r²SCAN predicts that Ag7 As16 Be1 In23 Mg1 Se16 (space group P1) has a ρ of 5.49 g/cm³, an energy relative to competing phases of 22 meV/atom and an atomization energy per atom of 3.09 eV/atom.
r2SCAN+rVV10 predicts that the calcium magnesium telluride Ca$_{3}$MgTe$_{4}$ (space group P$\bar{3}$m1) has a ρ of 4.44 g/cm³ and an atomization energy per atom of 3.97 eV/atom.
r²SCAN gives the titanium tantalum carbide Ti$_{2}$TaC (space group P2$_{1}$/m) a ρ of 8.30 g/cm³, an energy relative to competing phases of 56 meV/atom, an atomization energy per atom of 6.75 eV/atom and a DOS at E$_{F}$ of 0.74 per eV per atom.
r²SCAN predicts that the sodium europium oxide NaEuO$_{2}$ (space group C2/c) has a ρ of 5.96 g/cm³.